Compound & Symmetry & Theory & Minimum direct energy gap less the fundamental gap with the dielectric-dependent hybrid DD-r²SCANH [eV] \\
\hline
CsIrS2 & P63/mmc & DD-r2SCANH with spin-orbit coupling & 0.11 \\
Hg2ZnTe2I2 & P1 & DD-r2SCANH with spin-orbit coupling & 0.01 \\
Tl3PbF5 & P4/nmm & DD-r2SCANH with spin-orbit coupling & 0.06 \\
AuLi$_4$NaO$_4$ & C2/m, No. 12 & DD-r2SCANH with spin-orbit coupling & 0.00 \\
Be$_2$B$_2$O$_5$ & Ima2, No. 46 & DD-r2SCANH & 0.30 \\
Tl3VO4 & Imm2 & DD-r2SCANH with spin-orbit coupling & 0.20 \\
MgNa$_2$SiO$_4$ & Pna2$_1$, No. 33 & DD-r2SCANH & 0.01 \\
BiPb$_2$SbO$_6$ & R$\bar{3}$, No. 148 & DD-r2SCANH with spin-orbit coupling & 0.24 \\
Ru$_3$Ti$_2$Sb$_2$ & R3m, No. 160 & DD-r2SCANH with spin-orbit coupling & 0.39 \\
AuRbC$_2$ & P4/mmm, No. 123 & DD-r2SCANH with spin-orbit coupling & 0.12 \\
ZnCaAsH & P3m1, No. 156 & DD-r2SCANH with spin-orbit coupling & 0.44 \\
SrK$_2$P$_4$O$_{12}$ & I$\bar{4}$, No. 82 & DD-r2SCANH with spin-orbit coupling & 0.07 \\
Al$_3$In$_2$Cu$_5$O$_{10}$ & P$\bar{1}$, No. 2 & DD-r2SCANH with spin-orbit coupling & 0.12 \\
β-Si3N4 & P63/m & DD-r2SCANH & 0.24 \\
spinel cadmium gallate & Fd$\bar{3}$m, No. 227 & DD-r2SCANH with spin-orbit coupling & 0.08 \\
ReNCl$_4$ (rhenium nitride tetrachloride) & I4, No. 79 & DD-r2SCANH with spin-orbit coupling & 0.18 \\
NaAgO & I4/mmm & DD-r2SCANH with spin-orbit coupling & 0.11 \\
LiKGeF$_6$ & R3, No. 146 & DD-r2SCANH with spin-orbit coupling & 0.07 \\
Ba3Pb5S8 & R3m & DD-r2SCANH with spin-orbit coupling & 0.00 \\
KBr3 & Pbcn & DD-r2SCANH with spin-orbit coupling & 0.12 \\
K2MgF4 & I4/mmm & DD-r2SCANH & 0.15 \\
KBiF4 & P21 & DD-r2SCANH with spin-orbit coupling & 0.31 \\
PbBiO$_2$Br (lead bismuth oxybromide) & Cmcm, No. 63 & DD-r2SCANH with spin-orbit coupling & 0.31 \\
PbBrF (lead fluorobromide) & P4/nmm, No. 129 & DD-r2SCANH with spin-orbit coupling & 0.00 \\